Calculated properties

Task: estimate the r²SCAN result for FeCu₄LiO₈ (F-43m).
Answer: unit cell volume 552.7 Å³ and number of formula units Z 4

Q: What does r2SCAN+rVV10 give for stannous sulfide (R-3m)?
A: The unit cell volume (hexagonal axes) is 313.9 Å³ and the number of atoms in the cell is 12.

Task: estimate the GGA-PBEsol result for Ge7Si (P3m1).
Answer: unit cell volume 360.6 Å³, number of atoms in the cell 16 and volume per atom 22.53 Å³

Task: estimate the GGA-PBE result for PbLi₂NP (P4/mmm).
Answer: unit cell volume (5 atoms) 77.94 Å³

Task: estimate the r²SCAN result for ScInN2 (P4/mmm).
Answer: unit cell volume (4 atoms) 48.48 Å³

Q: What does PET-OMat-S (machine-learned potential) give for MgSr₂Cl₆ (C2/m)?
A: The unit cell volume is 482.5 Å³, the number of formula units Z is 2 and the volume per atom is 26.80 Å³.

Q: What does r2SCAN+rVV10 give for YTlS₂ (R-3m)?
A: The unit cell volume (hexagonal axes) is 309.1 Å³ and the number of atoms in the cell is 12.

Q: What does HSE give for CaPbF6 (Cmcm)?
A: The unit cell volume is 707.2 Å³, the number of atoms in the cell is 32 and the volume per atom is 22.10 Å³.

Task: estimate the r²SCAN result for dihafnium sulfide (C2/m).
Answer: unit cell volume 493.4 Å³ and number of atoms in the cell 24

Task: estimate the SevenNet-0 (machine-learned potential) result for Zr₂YNaO₆ (Amm2).
Answer: unit cell volume 290.4 Å³ and number of atoms in the cell 20

Q: What does r²SCAN give for Pd₆MnV (P4/mmm)?
A: The unit cell volume is 117.0 Å³ and the number of atoms in the cell is 8.

Task: estimate the PET-OMat-S (machine-learned potential) result for Mg₂Ba₂P₂O (P6₃/mmc).
Answer: unit cell volume (14 atoms) 339.8 Å³